DFT results

At the r2SCAN+rVV10 level, Na3Ce3SnS8 in R-3m shows an E_hull of 48 meV atom⁻¹, an atomization energy per atom of 4.71 eV atom⁻¹, a DOS(EF) of 0.65 per eV per atom, a bare Sommerfeld coefficient of 22.9 mJ/(mol K²), a density ρ of 3.82 g/cm3 and a formation energy E_f calculated with spin–orbit coupling (SOC) of -1.744 eV atom⁻¹. According to r2SCAN, Sc3Sb2S in P-3m1 has an E_hull of 63 meV atom⁻¹, an atomization energy per atom of 4.75 eV atom⁻¹, a DOS(EF) of 0.32 per eV per atom, a bare Sommerfeld coefficient of 4.50 mJ/(mol K²), a density ρ of 5.01 g/cm3 and a formation energy E_f calculated with spin–orbit coupling (SOC) of -1.399 eV atom⁻¹. At the r2SCAN level, Ca2Ce3PuN6 in C2/m shows an E_hull of 14 meV atom⁻¹, an atomization energy per atom of 5.56 eV atom⁻¹, a DOS(EF) of 0.80 per eV per atom, a bare Sommerfeld coefficient of 22.6 mJ/(mol K²), a density ρ of 7.23 g/cm3 and a formation energy E_f calculated with spin–orbit coupling (SOC) of -1.560 eV atom⁻¹. According to r2SCAN, AgInGaBi in F-43m has an E_hull of 209 meV atom⁻¹, an atomization energy per atom of 2.44 eV atom⁻¹, a DOS(EF) of 0.18 per eV per atom, a bare Sommerfeld coefficient of 1.72 mJ/(mol K²), a density ρ of 8.71 g/cm3 and a formation energy E_f calculated with spin–orbit coupling (SOC) of 0.170 eV atom⁻¹. According to r2SCAN+rVV10, ScGaTe2 in R-3m has an E_hull of 87 meV atom⁻¹, an atomization energy per atom of 3.98 eV atom⁻¹, a DOS(EF) of 0.12 per eV per atom, a bare Sommerfeld coefficient of 1.12 mJ/(mol K²), a density ρ of 5.56 g/cm3 and a formation energy E_f calculated with spin–orbit coupling (SOC) of -0.910 eV atom⁻¹. At the r2SCAN level, Ca3IrGa3Ge2 in P-62m shows an E_hull of 48 meV atom⁻¹, an atomization energy per atom of 3.94 eV atom⁻¹, a DOS(EF) of 0.64 per eV per atom, a bare Sommerfeld coefficient of 13.50 mJ/(mol K²), a density ρ of 6.15 g/cm3 and a formation energy E_f calculated with spin–orbit coupling (SOC) of -0.646 eV atom⁻¹. According to r2SCAN, ScHf2TaCo8 in R3m has an E_hull of 50 meV atom⁻¹, an atomization energy per atom of 5.42 eV atom⁻¹, a DOS(EF) of 0.52 per eV per atom, a bare Sommerfeld coefficient of 14.8 mJ/(mol K²), a density ρ of 10.91 g/cm3 and a formation energy E_f calculated with spin–orbit coupling (SOC) of -0.212 eV atom⁻¹. At the r2SCAN level, SrNb2As2 in I4/mmm shows an E_hull of 55 meV atom⁻¹, an atomization energy per atom of 4.95 eV atom⁻¹, a DOS(EF) of 0.39 per eV per atom, a bare Sommerfeld coefficient of 4.60 mJ/(mol K²) and a density ρ of 6.34 g/cm3. According to r2SCAN, CaGa2Ge2 in P-3m1 has an E_hull of 35 meV atom⁻¹, an atomization energy per atom of 3.48 eV atom⁻¹, a DOS(EF) of 0.14 per eV per atom, a bare Sommerfeld coefficient of 1.70 mJ/(mol K²) and a density ρ of 4.98 g/cm3. At the r2SCAN level, Ag2Au3 in P4/m shows an E_hull of 0.0 meV atom⁻¹, an atomization energy per atom of 3.27 eV atom⁻¹, a DOS(EF) of 0.25 per eV per atom, a bare Sommerfeld coefficient of 3.00 mJ/(mol K²), a density ρ of 15.41 g/cm3 and a formation energy E_f calculated with spin–orbit coupling (SOC) of -0.069 eV atom⁻¹. At the r2SCAN level, SrCa4Pd in Immm shows an E_hull of 61 meV atom⁻¹, an atomization energy per atom of 2.60 eV atom⁻¹, a DOS(EF) of 0.80 per eV per atom, a bare Sommerfeld coefficient of 11.28 mJ/(mol K²) and a density ρ of 2.53 g/cm3. At the r2SCAN level, YCrAl5 in P4/mmm shows an E_hull of 115 meV atom⁻¹, an atomization energy per atom of 3.90 eV atom⁻¹, a DOS(EF) of 0.36 per eV per atom, a bare Sommerfeld coefficient of 5.95 mJ/(mol K²) and a density ρ of 3.52 g/cm3. At the r2SCAN level, CoAu3Zn4 in P4/mmm shows an E_hull of 39 meV atom⁻¹, an atomization energy per atom of 2.76 eV atom⁻¹, a DOS(EF) of 0.26 per eV per atom, a bare Sommerfeld coefficient of 4.80 mJ/(mol K²), a density ρ of 12.83 g/cm3 and a formation energy E_f calculated with spin–orbit coupling (SOC) of -0.157 eV atom⁻¹. At the r2SCAN level, Ti2CuIn in I4/mmm shows an E_hull of 37 meV atom⁻¹, an atomization energy per atom of 4.10 eV atom⁻¹, a DOS(EF) of 0.40 per eV per atom, a bare Sommerfeld coefficient of 3.76 mJ/(mol K²) and a density ρ of 6.84 g/cm3. At the r2SCAN level, Y4PdC2 in Cmcm shows an E_hull of 79 meV atom⁻¹, an atomization energy per atom of 5.61 eV atom⁻¹, a DOS(EF) of 0.64 per eV per atom, a bare Sommerfeld coefficient of 10.64 mJ/(mol K²) and a density ρ of 5.65 g/cm3. At the r2SCAN level, NbMo4Cr in P4/mmm shows an E_hull of 97 meV atom⁻¹, an atomization energy per atom of 5.37 eV atom⁻¹, a DOS(EF) of 0.43 per eV per atom, a bare Sommerfeld coefficient of 6.06 mJ/(mol K²) and a density ρ of 9.48 g/cm3.